r2SCAN+rVV10 with HSE06 band edges predicts that Fe on Al's site in Al4SnSe7 (Pc) (site 2a at 0.5 0.07 0.0) (remark: further charges may be stable) has an emission linewidth at 300 K for electron capture by the 0 charge state of 0.34 eV.

HSE06 gives Na3Pd3RhO8 (C2/m) a calculated electronic band gap of 0.92 eV.

PBEsol gives monoclinic Ga6As3P2Sb (Cm) a median of the optical transition energies of 2.987 eV.

r²SCAN gives K3HoSi2O7 (P63/mcm) an rms vibrational amplitude of oxygen in the c direction at 298 K of 0.105 Å and an rms displacement of O perpendicular to c at 298 K of 0.106 Å.